| Crystal | Space group | Functional | Result |
|---|---|---|---|
| monoclinic Sr3In2Sn2 | C2/m | r²SCAN | E above hull 63 meV per atom; energy of cohesion 3.04 eV/atom; total density of states (TDOS) at E_F 0.34 per eV per atom; Sommerfeld constant without mass enhancement 5.67 mJ/(mol K²); crystal density 5.07 g/cm^3; SOC-corrected formation energy -0.662 eV/atom |
| monoclinic CaLa3Mg | C2/m | r²SCAN | E above hull 43 meV per atom; energy of cohesion 3.13 eV/atom; total density of states (TDOS) at E_F 0.98 per eV per atom; Sommerfeld constant without mass enhancement 11.60 mJ/(mol K²); crystal density 4.45 g/cm^3 |